DFT results

r2SCAN+rVV10 gives SnAuCsS3 (C2/m, monoclinic) a rigidity modulus of 7 GPa and an E-modulus of 19 GPa.